Computed values

## pyrite-type OsO₂
DFT-r2SCAN results
DOS(E_F): 0.43 per eV per atom

## Ta₂W [P3̄m1, No. 164]
DFT-r2SCAN results
DOS(E_F): 0.95 per eV per atom

## SrNi₆Al₁₂ [R3̄m, No. 166]
DFT-r2SCAN results
DOS(E_F): 0.29 per eV per atom

## NbCo₇ [Fm3̄m, No. 225]
DFT-r2SCAN results
DOS(E_F): 0.73 per eV per atom